Computed values

Within r²SCAN, Sn2ZnO3 (space group C2/m) is found to have a cell volume V of 389.4 Å³ and a number of atoms in the cell of 24.